Q: What does r²SCAN+rVV10 give for NbMoS4 [Pm]?
A: The exfoliation energy (E$_{exf}$) is 24.8 meV/Å², the E$_{exf}$ is 76 meV atom⁻¹, the monolayer ionization energy is 6.30 eV and the monolayer electron affinity χ is 6.08 eV.